Computed values

We ran r2SCAN+rVV10 on Cu2PdSiTe4 [I-42m] and found that its quadrupole coupling size (Pd) is 37.0 MHz, its highest NQR line (Pd) is 11.1 MHz, its field gradient Vzz (Si) is -0.13 ×10²¹ V/m², its field gradient's asymmetry (Si) is 0.00, its field gradient Vzz (Te) is 32.9 ×10²¹ V/m² and its field gradient's asymmetry (Te) is 0.35.
When Rb2KVI6 [R-3] is calculated with r2SCAN+U+rVV10, the quadrupole coupling size (K) is 1.07 MHz, the highest NQR line (K) is 0.536 MHz, the field gradient Vzz (V) is 6.92 ×10²¹ V/m², the field gradient's asymmetry (V) is 0.00, the quadrupole coupling size (V) is 8.70 MHz and the highest NQR line (V) is 1.87 MHz.
We ran DFT (r2SCAN) on Mo2Fe5AlB2 [P4/mbm] and found that its quadrupole coupling size (Al) is 0.337 MHz, its highest NQR line (Al) is 0.101 MHz, its field gradient Vzz (B) is -0.17 ×10²¹ V/m², its field gradient's asymmetry (B) is 0.20, its quadrupole coupling size (B) is 0.165 MHz and its highest NQR line (B) is 0.083 MHz.
When LaNiSi [P-6m2] is calculated with DFT (r2SCAN), the quadrupole coupling size (Ni) is 13.1 MHz, the highest NQR line (Ni) is 6.56 MHz, the field gradient Vzz (Si) is 0.58 ×10²¹ V/m² and the field gradient's asymmetry (Si) is 0.00.
We ran r2SCAN+U on RbKPuCl6 [Cc] and found that its quadrupole coupling size (K) is 0.954 MHz and its highest NQR line (K) is 0.533 MHz.
When C17H17NO2S [P2_1] is calculated with r2SCAN+rVV10, the quadrupole coupling size (S) is 44.7 MHz and the highest NQR line (S) is 23.7 MHz.
We ran DFT (r2SCAN) on Ti6BBi2 [P-62m] and found that its quadrupole coupling size (Bi) is 97.1 MHz and its highest NQR line (Bi) is 16.2 MHz.
We ran DFT (r2SCAN) on NaSrCd2F8 [Pmmm] and found that its quadrupole coupling size (Sr) is 27.5 MHz, its highest NQR line (Sr) is 4.55 MHz, its field gradient Vzz (Cd) is 1.80 ×10²¹ V/m² and its field gradient's asymmetry (Cd) is 0.75.
When Cs2SbH [Pnma] is calculated with r2SCAN+rVV10, the quadrupole coupling size (Sb) is 626 MHz, the highest NQR line (Sb) is 188 MHz, the field gradient Vzz (H) is 1.05 ×10²¹ V/m², the field gradient's asymmetry (H) is 0.01, the quadrupole coupling size (H) is 0.072 MHz and the highest NQR line (H) is 0.054 MHz.
We ran r2SCAN+rVV10 on CsKCd2BiSb [P3m1] and found that its quadrupole coupling size (K) is 0.146 MHz, its highest NQR line (K) is 0.073 MHz, its field gradient Vzz (Bi) is -41.3 ×10²¹ V/m², its field gradient's asymmetry (Bi) is 0.00, its quadrupole coupling size (Bi) is 421 MHz and its highest NQR line (Bi) is 70.2 MHz.
When La2MgNiO6 [C2/m] is calculated with r2SCAN+U, the quadrupole coupling size (Mg) is 0.846 MHz, the highest NQR line (Mg) is 0.248 MHz, the field gradient Vzz (Ni) is -0.34 ×10²¹ V/m², the field gradient's asymmetry (Ni) is 0.44, the quadrupole coupling size (Ni) is 1.34 MHz and the highest NQR line (Ni) is 0.690 MHz.
When BaPt2Al [Pmmn] is calculated with DFT (r2SCAN), the quadrupole coupling size (Al) is 9.85 MHz and the highest NQR line (Al) is 2.95 MHz.
When Hf2CuAl [Amm2] is calculated with DFT (r2SCAN), the quadrupole coupling size (Al) is 10.1 MHz and the highest NQR line (Al) is 3.04 MHz.
We ran r2SCAN+U on Mg2Mn(PO4)2 [P21/c] and found that its quadrupole coupling size (Mn) is 30.1 MHz, its highest NQR line (Mn) is 8.66 MHz, its field gradient Vzz (P) is -1.25 ×10²¹ V/m² and its field gradient's asymmetry (P) is 0.47.
We ran r2SCAN+rVV10 on C18H38Cl4CrO4Zn2 [P-1] and found that its quadrupole coupling size (Zn) is 38.2 MHz and its highest NQR line (Zn) is 11.4 MHz.
When Ba2GaGeN [P2_1/m] is calculated with r2SCAN+rVV10, the quadrupole coupling size (Ge) is 21.0 MHz, the highest NQR line (Ge) is 3.46 MHz, the field gradient Vzz (N) is -2.60 ×10²¹ V/m², the field gradient's asymmetry (N) is 0.52, the quadrupole coupling size (N) is 1.28 MHz and the highest NQR line (N) is 1.13 MHz.
When CsV2Br8 [P-1] is calculated with r2SCAN+U+rVV10, the quadrupole coupling size (V) is 3.71 MHz and the highest NQR line (V) is 0.752 MHz.
When Rb2NaNiF6 [I4/mmm] is calculated with r2SCAN+U, the quadrupole coupling size (Na) is 1.73 MHz, the highest NQR line (Na) is 0.866 MHz, the field gradient Vzz (Ni) is 15.6 ×10²¹ V/m², the field gradient's asymmetry (Ni) is 0.00, the quadrupole coupling size (Ni) is 61.1 MHz and the highest NQR line (Ni) is 30.6 MHz.
We ran DFT (r2SCAN) on Sc2Ni3Ge [P6_3/mmc] and found that its quadrupole coupling size (Ni) is 6.47 MHz, its highest NQR line (Ni) is 3.58 MHz, its field gradient Vzz (Ge) is -1.03 ×10²¹ V/m², its field gradient's asymmetry (Ge) is 0.00, its quadrupole coupling size (Ge) is 4.90 MHz and its highest NQR line (Ge) is 0.817 MHz.
We ran r2SCAN+U on Ba4Sn3MoO12 [I4/mmm] and found that its quadrupole coupling size (Mo) is 6.06 MHz and its highest NQR line (Mo) is 1.82 MHz.
We ran DFT (r2SCAN) on Y2Ga3Al3 [R-3m] and found that its quadrupole coupling size (Al) is 3.32 MHz and its highest NQR line (Al) is 0.950 MHz.
We ran r2SCAN+U on lithiophilite (lithium manganese phosphate) and found that its quadrupole coupling size (Mn) is 29.2 MHz, its highest NQR line (Mn) is 8.58 MHz, its field gradient Vzz (P) is -1.65 ×10²¹ V/m² and its field gradient's asymmetry (P) is 0.43.
When Ag3CuCl4 [I-42m] is calculated with r2SCAN+rVV10, the quadrupole coupling size (Cl) is 14.4 MHz and the highest NQR line (Cl) is 7.36 MHz.
When RbLiZrSe3 [P2_1/m] is calculated with r2SCAN+rVV10, the quadrupole coupling size (Li) is 0.023 MHz, the highest NQR line (Li) is 0.012 MHz, the field gradient Vzz (Zr) is -3.54 ×10²¹ V/m², the field gradient's asymmetry (Zr) is 0.28, the quadrupole coupling size (Zr) is 15.1 MHz and the highest NQR line (Zr) is 4.45 MHz.
When CaTiSiO5 [C2/c] is calculated with DFT (r2SCAN), the quadrupole coupling size (Ti) is 53.3 MHz, the highest NQR line (Ti) is 11.3 MHz, the field gradient Vzz (Si) is 0.72 ×10²¹ V/m² and the field gradient's asymmetry (Si) is 0.96.
When K2CaZr3O8 [R3m] is calculated with DFT (r2SCAN), the quadrupole coupling size (Zr) is 56.7 MHz and the highest NQR line (Zr) is 16.9 MHz.
We ran DFT (r2SCAN) on Ca2NiPd3Sn4 [P-4m2] and found that its quadrupole coupling size (Ni) is 0.857 MHz and its highest NQR line (Ni) is 0.429 MHz.
When lanthanum aluminate [Imma] is calculated with DFT (r2SCAN), the quadrupole coupling size (Al) is 0.140 MHz and the highest NQR line (Al) is 0.038 MHz.
When Sc2ZrS3 [P6_3/mmc] is calculated with DFT (r2SCAN), the quadrupole coupling size (Zr) is 10.7 MHz and the highest NQR line (Zr) is 3.20 MHz.
We ran DFT (r2SCAN) on CsIr2As2 [I4/mmm] and found that its quadrupole coupling size (As) is 54.9 MHz and its highest NQR line (As) is 27.4 MHz.
When SrPd2PtAs [P4/nmm] is calculated with DFT (r2SCAN), the quadrupole coupling size (As) is 13.0 MHz and the highest NQR line (As) is 6.48 MHz.
We ran DFT (r2SCAN) on sodium zinc phosphate [I-4] and found that its quadrupole coupling size (O) is 5.72 MHz and its highest NQR line (O) is 1.68 MHz.